First-principles data

## monoclinic CdHgMg₂SSe₃ [Cm]
DFT-HSE06 results
ΔE_mix vs. P3m1 Cd₂Mg₂SSe₃ and P3m1 Hg₂Mg₂SSe₃: 0.897 meV/atom